Task: estimate the r²SCAN+rVV10 result for Cs3P11 (R32).
Answer: unit cell volume (hexagonal axes) 1470 Å³ and number of formula units Z 3

Q: What does DFT-PBEsol give for MgFeAs (#129)?
A: The unit cell volume (Z = 2) is 89.94 Å³ and the volume per atom is 14.99 Å³.

Task: estimate the HISS result for InGaB2Sb4 (Amm2).
Answer: unit cell volume 383.6 Å³ and number of formula units Z 2

Task: estimate the DFT-r2SCAN result for Si₂BAs (#122).
Answer: unit cell volume (16 atoms) 259.7 Å³

Q: What does DFT-PBE give for HfGeSi₄N₈ (#6)?
A: The unit cell volume (14 atoms) is 167.8 Å³.

Q: What does DFT-r2SCAN give for Sn₃Cu₂In (#187)?
A: The unit cell volume is 130.2 Å³ and the number of formula units Z is 1.

Q: What does MACE-MPA-0 (machine-learned potential) give for Ta₇Cr₆ (#166)?
A: The unit cell volume (hexagonal axes) is 594.6 Å³ and the number of atoms in the cell is 39.

Task: estimate the r²SCAN+rVV10 result for Sc₆SeS₅ (#12).
Answer: unit cell volume (24 atoms) 431.3 Å³ and volume per atom 17.97 Å³

Q: What does PET-OMAD-S (machine-learned potential) give for In₄AlSb₅ (#8)?
A: The unit cell volume (20 atoms) is 667.7 Å³ and the volume per atom is 33.38 Å³.

Q: What does DFT-HSE06 give for SrAl (#221)?
A: The unit cell volume (2 atoms) is 61.13 Å³.

Task: estimate the vdW-DF-cx result for CuSe₃Br (#53).
Answer: unit cell volume (Z = 4) 481.8 Å³

Q: What does DFT-r2SCAN give for MoPt₂ (#71)?
A: The unit cell volume is 90.66 Å³ and the number of atoms in the cell is 6.

Task: estimate the PET-OMAD-S (machine-learned potential) result for In₂BAs₃ (#44).
Answer: unit cell volume (12 atoms) 269.7 Å³

Q: What does DFT-r2SCAN give for ScVMo₄ (#12)?
A: The unit cell volume (12 atoms) is 191.7 Å³.

Q: What does DFT-HSE06 give for CaGa2N2 (R-3m)?
A: The unit cell volume (hexagonal axes) is 198.2 Å³ and the number of formula units Z is 3.

Task: estimate the DFT-PBE result for TiCo₆Ge₃Si₃ (#156).
Answer: unit cell volume (Z = 1) 160.8 Å³

Q: What does PET-OMat-S (machine-learned potential) give for TiZn₆Rh (#225)?
A: The unit cell volume is 466.4 Å³ and the number of atoms in the cell is 32.

Task: estimate the DFT-PBEsol result for Cs2SiF2Br2Cl2 (Fmmm).
Answer: unit cell volume 1068 Å³, number of formula units Z 4 and volume per atom 29.68 Å³

Q: What does DFT-r2SCAN give for chalcopyrite BeSiN₂?
A: The unit cell volume (Z = 4) is 133.1 Å³ and the volume per atom is 8.320 Å³.

Task: estimate the SevenNet-l3i5 (machine-learned potential) result for Mg₄GeSiO₈ (#156).
Answer: unit cell volume 155.2 Å³ and number of formula units Z 1

Q: What does DFT-r2SCAN give for Al₂B₄N₃P₃ (#21)?
A: The unit cell volume is 245.3 Å³ and the number of formula units Z is 2.

Q: What does PET-OMAD-S (machine-learned potential) give for Al₃GaSb₄ (#215)?
A: The unit cell volume is 232.0 Å³ and the number of formula units Z is 1.

Task: estimate the DFT-r2SCAN result for PtInS (#31).
Answer: unit cell volume (18 atoms) 360.9 Å³ and volume per atom 20.05 Å³

Task: estimate the r²SCAN+D4 result for GaAl₂As₂Sb (#156).
Answer: unit cell volume (6 atoms) 148.2 Å³

Task: estimate the DFT-r2SCAN result for Y2SbTe (P4/mmm).
Answer: unit cell volume (Z = 1) 118.3 Å³

Q: What does DFT (LDA) give for Hg₄STeSe₂ (#8)?
A: The unit cell volume (16 atoms) is 466.1 Å³ and the volume per atom is 29.13 Å³.

Q: What does SOGGA give for LaY₂Co₂B₂O₃ (#139)?
A: The unit cell volume is 243.4 Å³, the number of formula units Z is 2 and the volume per atom is 12.17 Å³.

Q: What does DFT-r2SCAN give for HfSi₂N₄ (#74)?
A: The unit cell volume (Z = 4) is 279.5 Å³ and the volume per atom is 9.980 Å³.

Q: What does PET-MAD-S 1.6 (machine-learned potential) give for Nb5GaSn2 (C2/c)?
A: The unit cell volume is 589.1 Å³, the number of atoms in the cell is 32 and the volume per atom is 18.41 Å³.

Task: estimate the r²SCAN+rVV10 result for Ag₂BeSiS₄ (#7).
Answer: unit cell volume 303.7 Å³, number of atoms in the cell 16 and volume per atom 18.98 Å³

Q: What does DFT-r2SCAN give for Cs2Pt (P-3m1)?
A: The unit cell volume (Z = 1) is 138.0 Å³ and the volume per atom is 45.99 Å³.

Q: What does DFT-r2SCAN give for Cr₃RuRh₄ (#139)?
A: The unit cell volume is 217.6 Å³, the number of atoms in the cell is 16 and the volume per atom is 13.60 Å³.